Simulation summary

## pyrite-type MgO2
SCAN results
conventional cell volume (12 atoms): 111.5 Å³

## HfTiVN3 in P3m1
DFT (PBEsol) results
volume of the conventional unit cell (6 atoms): 58.39 Å³

## Ga3In3P2Sb4 in Cm
r2SCAN meta-GGA results
volume of the conventional unit cell (24 atoms): 689.4 Å³

## MnAu2 in I4/mmm
CHGNet 0.3.0 (machine-learned potential) results
conventional cell volume: 102.6 Å³
number of formula units Z: 2
volume per atom: 17.11 Å³

## ScCu2Si2 in I4/mmm
r2SCAN meta-GGA results
unit cell volume (10 atoms): 144.9 Å³

## NdCoIn3 in Pnma
DFT (PBE) results
cell volume V: 455.0 Å³
number of formula units Z: 4

## SrBa2YTe4 in P2/m
r²SCAN+SOC results
cell volume V: 302.0 Å³
number of formula units Z: 1

## HoMn2 in Fd-3m
DFT (PBEsol) results
unit cell volume: 347.9 Å³
number of formula units Z: 8

## Ni2H in R3m
r2SCAN meta-GGA results
unit cell volume (hexagonal axes, 9 atoms): 72.81 Å³
volume per atom: 8.090 Å³

## CuAgZnSiS4 in Pc
DFT (PBEsol) results
cell volume (16 atoms): 301.1 Å³
volume per atom: 18.82 Å³

## HfPdSi in P-6m2
PET-OMAD-S (machine-learned potential) results
unit cell volume (Z = 1): 48.20 Å³

## NH4GaHBr3 in P2_13
HSE06+D3 results
unit cell volume (Z = 4): 806.0 Å³